{"compound": "Y4SnN3", "space_group": "P63/mmc", "method": "r2SCAN", "Drude plasma frequency [eV]": 3.32, "square root of the mean-square Fermi velocity [×10⁵ m/s]": 6.90, "λ × ρ0 [×10⁻¹⁶ Ω m²]": 31.4, "lowest plasma frequency ωp [eV]": 1.48, "largest principal value of ωp [eV]": 3.93, "ρλ product along the best axis [×10⁻¹⁶ Ω m²]": 22.8}
{"compound": "ScTi2P", "space_group": "Cmcm", "method": "r2SCAN", "net magnetization [μB/atom]": 0.4}
{"compound": "Rb2Li14Pb3O14", "space_group": "Immm", "method": "r2SCAN", "average net Bader charge per Rb atom [e]": 0.83, "average net Bader charge per Li atom [e]": 0.88, "average net Bader charge per Pb atom [e]": 2.02, "average net Bader charge per O atom [e]": -1.43}
{"compound": "CrNi2Pd9", "space_group": "P4/mmm", "method": "r2SCAN", "formation energy per atom [eV per atom]": 0.0}
{"compound": "Na2AlBO4", "space_group": "I-4", "method": "HSE06", "formation energy per atom [eV per atom]": -2.5}
{"compound": "Mg15Zr", "space_group": "P-6m2", "method": "r2SCAN", "11 component of the elastic stiffness tensor in Voigt notation [GPa]": 72.0, "12 component of the elastic stiffness tensor in Voigt notation [GPa]": 38.5, "13 component of the elastic stiffness tensor in Voigt notation [GPa]": 17.6, "33 component of the elastic stiffness tensor in Voigt notation [GPa]": 96.6, "44 component of the elastic stiffness tensor in Voigt notation [GPa]": 22.5}
{"compound": "Mg3Au3Ga8", "space_group": "Immm", "method": "r2SCAN", "Au 5d orbital occupancy per atom": 9.6, "EF-referenced center of mass of the occupied Au 5d partial DOS [eV]": -5.57, "Ga 4s orbital occupancy per atom": 1.1, "EF-referenced center of mass of the occupied Ga 4s partial DOS [eV]": -6.90, "Ga 4p orbital occupancy per atom": 2.5, "EF-referenced center of mass of the occupied Ga 4p partial DOS [eV]": -3.91}
{"compound": "MgTiIrPt", "space_group": "I-4m2", "method": "r2SCAN", "interband contribution to ε2 at 3 eV": 21, "interband contribution to ε2 at 5 eV": 9.8}
{"compound": "Ti2GaC(10-10)/BaAg2(011)", "method": "r2SCAN+rVV10", "work of separation [J/m²]": 1.27, "closest atomic contact across the interface [angstrom]": 2.63, "work function difference (Ti2GaC minus BaAg2) [eV]": 1.67}
{"compound": "melt-quenched amorphous GaGeSe (atomic ratio Ga:Ge:Se = 9:32:59)", "method": "a learned potential", "mass density [g/cc]": 4.511, "number density (ρN) [atoms/nm³]": 35.694, "mean coordination number": 2.907}
{"compound": "Sr2HfTiO6", "space_group": "P21/c", "method": "HSE06", "net magnetization [μB/atom]": 0.0}
{"compound": "Fm-3m CaSe(100) on F-43m YNiBi(100)", "method": "r2SCAN+rVV10 with HSE06 band edges", "barrier height for holes going from CaSe to YNiBi [eV]": -2.30, "barrier height for electrons going from YNiBi to CaSe [eV]": 0.325}